TaNi₂Te₂ [No. 62], neutral V(Ni) defect, site 4c at 0.1 0.25 0.19, Ni-rich by r2SCAN+rVV10 => ΔE_f 1.31 eV
SrMo₂O₅(SeO₃)₂ [No. 2], neutral V(O) defect, site 2i at 0.17 0.48 0.34, O-rich by r2SCAN+rVV10 => ΔE_f 2.66 eV